Simulation summary

When YIr2BeB (space group F222) is calculated with PBE, the magnetic moment is 0.00 μB/formula unit.

We ran LAK on MoO6Sr2W (space group #225) (remark: another spin order may be lower) and found that its magnetic moment is 2.01 μB/formula unit.

We ran r2SCAN on Mg3NiPr (space group #65) (remark: 4f moments left out) and found that its total magnetic moment is 0.00 μB per formula unit.

We ran LDA on CoMnNi2 (space group #12) (remark: another spin order may be lower) and found that its total magnetic moment is 0.69 μB/formula unit.

We ran r2SCAN on Al8Fe4Lu (space group #139) and found that its total spin moment per formula unit is 6.82 μB.

We ran r2SCAN on CaNiGe3 (space group Pm-3n) and found that its M_tot per f.u. is 0.00 Bohr magnetons.

When AlBaPd (space group #63) is calculated with r2SCAN, the magnetic moment is 0.00 μB/formula unit.

We ran r2SCAN on NiPZr4 (space group #124) and found that its M_tot per f.u. is 0.00 Bohr magnetons.